First-principles data

According to r2SCAN+rVV10, RbKSr$_{2}$Bi$_{2}$ (space group P4mm) has a volume of 46.0 Å³/atom.
At the r2SCAN level, La$_{2}$RuZn$_{16}$ (space group R3m) shows a volume of 16.2 Å³/atom.
At the BEEF-vdW level, Hf$_{12}$Co$_{3}$Pt (space group Fm$\bar{3}$) shows a volume of 19.1 Å³/atom.
At the r2SCAN level, Ta$_{4}$Nb$_{3}$V (space group P4/mmm) shows a volume of 17.6 Å³/atom.
According to PBEsol, MnFeGa (space group Pnma) has a volume of 12.4 Å³/atom.
According to r2SCAN+D3(BJ)-ATM, Sc2BiO2 (space group I4/mmm) has a volume of 16.9 Å³/atom.
According to PET-MAD-S 1.6 (machine-learned potential), ZnSnGePBi (space group P1) has a volume of 24.9 Å³/atom.
At the MACE-MPA-0 (machine-learned potential) level, Cu2ZnSi2 (space group C2/m) (+2% biaxial strain in the (001) plane) shows a volume of 15.3 Å³/atom.
At the r2SCAN level, Ho2(SO4)3 (space group Pbcn) shows a volume of 16.1 Å³/atom.
At the rVV10 level, InGaBr6 (space group C2) shows a volume of 30.0 Å³/atom.
At the r2SCAN level, BaLaON (space group Pmc2$_{1}$) shows a volume of 24.2 Å³/atom.
According to r2SCAN, Ba2BiGaO6 (space group R-3m) has a volume of 14.7 Å³/atom.